Calculated properties

formula & space group & method & result \\
\hline
Mn2Se3 (manganese selenide) & No. 12 & r²SCAN with spin–orbit coupling & anisotropy constant K 0.18 MJ/m³; MCA energy 0.062 meV per magnetic atom; magnetic anisotropy field HK 0.54 T; magnetic hardness parameter √(K/(μ₀M_s²)) 0.56; theoretical maximum energy product 148 kJ/m³; spin-only saturation magnetization μ₀M_s 0.86 T \\
intermetallic Ta4VFe3 & No. 47 & r²SCAN with spin–orbit coupling & anisotropy constant K 3.37 MJ/m³; MCA energy 0.82 meV per magnetic atom \\
Mn2ZrS4 (manganese zirconium sulfide) & No. 91 & r²SCAN with spin–orbit coupling & anisotropy constant K 0.018 MJ/m³; MCA energy 0.0082 meV per magnetic atom \\
C15H11Br2MnN3 & C2/c & r²SCAN with spin–orbit coupling & anisotropy constant K 0.070 MJ/m³; MCA energy 0.16 meV per magnetic atom \\
MnTiTeO6 & P-31c & r²SCAN with spin–orbit coupling & anisotropy constant K -0.15 MJ/m³; MCA energy -0.099 meV per magnetic atom \\
TaV3Ru4 & R-3m & r²SCAN with spin–orbit coupling & anisotropy constant K -0.094 MJ/m³; MCA energy -0.022 meV per magnetic atom; spin-only saturation magnetization μ₀M_s 0.33 T \\
intermetallic Ti2VCo3 & No. 164 & r²SCAN with spin–orbit coupling & anisotropy constant K -0.13 MJ/m³; MCA energy -0.015 meV per magnetic atom; spin-only saturation magnetization μ₀M_s 0.61 T \\
lead manganese tungstate & No. 225 & r²SCAN with spin–orbit coupling & anisotropy constant K -0.051 MJ/m³; MCA energy -0.042 meV per magnetic atom \\
intermetallic Sc2HfZr4Ti & No. 123 & r²SCAN with spin–orbit coupling & anisotropy constant K 0.20 MJ/m³; MCA energy 0.23 meV per magnetic atom \\
MnCo5Ge3 & P63/mcm & r²SCAN with spin–orbit coupling & anisotropy constant K 0.88 MJ/m³; MCA energy 0.098 meV per magnetic atom; magnetic anisotropy field HK 3.9 T; magnetic hardness parameter √(K/(μ₀M_s²)) 1.85; theoretical maximum energy product 64 kJ/m³; spin-only saturation magnetization μ₀M_s 0.57 T \\
intermetallic Cr2Pd9Au & No. 123 & r²SCAN with spin–orbit coupling & anisotropy constant K -0.50 MJ/m³; MCA energy -0.28 meV per magnetic atom \\
AgMnS2 (silver manganese sulfide) & No. 194 & r²SCAN with spin–orbit coupling & anisotropy constant K -0.28 MJ/m³; MCA energy -0.14 meV per magnetic atom \\
WFe2 & P63/mmc & r²SCAN with spin–orbit coupling & anisotropy constant K -4.64 MJ/m³; MCA energy -0.56 meV per magnetic atom; spin-only saturation magnetization μ₀M_s 1.56 T \\
TaCrB4 (tantalum chromium boride) & No. 191 & r²SCAN with spin–orbit coupling & anisotropy constant K -1.21 MJ/m³; MCA energy -0.39 meV per magnetic atom \\
intermetallic FeCoRhPt & No. 119 & r²SCAN with spin–orbit coupling & anisotropy constant K 4.18 MJ/m³; MCA energy 0.70 meV per magnetic atom; magnetic anisotropy field HK 7.3 T; magnetic hardness parameter √(K/(μ₀M_s²)) 1.59; theoretical maximum energy product 415 kJ/m³; spin-only saturation magnetization μ₀M_s 1.44 T \\
FePd4PtP (iron palladium platinum phosphide) & No. 123 & r²SCAN with spin–orbit coupling & anisotropy constant K -0.52 MJ/m³; MCA energy -0.34 meV per magnetic atom \\